Computed values

NpZn3P3 (P63/mmc); r2SCAN; normalized first moment of the occupied P 3p projected density of states about EF: -3.52 eV
Y4Nb2In3C3 (C2/c); r2SCAN; normalized first moment of the occupied In 5p projected density of states about EF: -2.13 eV; C 2p PDOS per atom integrated over occupied states: 3.2; normalized first moment of the occupied C 2p projected density of states about EF: -2.92 eV
As2PSn2Sr2 (C2/m, monoclinic); r2SCAN+rVV10; normalized first moment of the occupied As 4p projected density of states about EF: -2.71 eV; P 3p PDOS per atom integrated over occupied states: 4.4; normalized first moment of the occupied P 3p projected density of states about EF: -2.44 eV
AsSe4Ti (C2/m, monoclinic); r2SCAN+rVV10; normalized first moment of the occupied Se 4p projected density of states about EF: -2.53 eV
AsBa2GeSb (P2_1/m, monoclinic); r2SCAN+rVV10; normalized first moment of the occupied Sb 5s projected density of states about EF: -8.92 eV; Sb 5p PDOS per atom integrated over occupied states: 4.1; normalized first moment of the occupied Sb 5p projected density of states about EF: -2.11 eV; As 4s PDOS per atom integrated over occupied states: 1.7; normalized first moment of the occupied As 4s projected density of states about EF: -10.05 eV; As 4p PDOS per atom integrated over occupied states: 4.5
Bi2In3 (C2/c, monoclinic); r2SCAN+rVV10; normalized first moment of the occupied Bi 6p projected density of states about EF: -2.67 eV
HfSb5Y3 (P6_3/mcm, hexagonal); r2SCAN+rVV10; normalized first moment of the occupied Sb 5p projected density of states about EF: -2.83 eV
Ag2Co2S6U (C2/m, monoclinic); r2SCAN; normalized first moment of the occupied U 5f projected density of states about EF: -1.28 eV; S 3p PDOS per atom integrated over occupied states: 4.5; normalized first moment of the occupied S 3p projected density of states about EF: -3.96 eV
S4Sn5Te (C2/m, monoclinic); r2SCAN+rVV10; normalized first moment of the occupied Te 5p projected density of states about EF: -3.53 eV; S 3p PDOS per atom integrated over occupied states: 4.6; normalized first moment of the occupied S 3p projected density of states about EF: -3.97 eV
MnTeS4 (P2/m); r2SCAN+rVV10; normalized first moment of the occupied S 3p projected density of states about EF: -3.61 eV
ScGeTe3 (P21/m); r2SCAN+rVV10; normalized first moment of the occupied Te 5s projected density of states about EF: -10.76 eV; Te 5p PDOS per atom integrated over occupied states: 4.4; normalized first moment of the occupied Te 5p projected density of states about EF: -2.22 eV
PbTe3 (Im-3m, cubic); r2SCAN+rVV10; normalized first moment of the occupied Te 5p projected density of states about EF: -2.90 eV
CCaSbY2 (P4/mmm, tetragonal); r2SCAN; normalized first moment of the occupied Sb 5p projected density of states about EF: -3.45 eV
Bi2TeY3 (Immm, orthorhombic); r2SCAN+rVV10; normalized first moment of the occupied Te 5s projected density of states about EF: -12.77 eV; Te 5p PDOS per atom integrated over occupied states: 4.6; normalized first moment of the occupied Te 5p projected density of states about EF: -4.47 eV
As2BiTe3Y6 (C2/m, monoclinic); r2SCAN+rVV10; normalized first moment of the occupied As 4s projected density of states about EF: -11.45 eV; As 4p PDOS per atom integrated over occupied states: 3.9; normalized first moment of the occupied As 4p projected density of states about EF: -3.40 eV; Te 5s PDOS per atom integrated over occupied states: 1.6; normalized first moment of the occupied Te 5s projected density of states about EF: -12.51 eV; Te 5p PDOS per atom integrated over occupied states: 4.6
As3La6SSe2 (C2/m, monoclinic); r2SCAN+rVV10; normalized first moment of the occupied As 4p projected density of states about EF: -2.58 eV; Se 4p PDOS per atom integrated over occupied states: 4.5; normalized first moment of the occupied Se 4p projected density of states about EF: -4.27 eV; S 3p PDOS per atom integrated over occupied states: 4.6; normalized first moment of the occupied S 3p projected density of states about EF: -4.45 eV